Computed values

We ran LDA on IrNiZr (Imma, #74) and found that its DOS near EF (about ±0.4 eV) is 1.014 states/eV per atom.